[PBEsol] LaAlO₃ (space group Imma): conventional cell volume = 215.8 Å³, number of atoms in the cell = 20, volume per atom = 10.79 Å³
[vdW-DF2] Zn₆NPBi₂ (space group Fm-3m): conventional cell volume (Z = 4) = 859.8 Å³, volume per atom = 21.49 Å³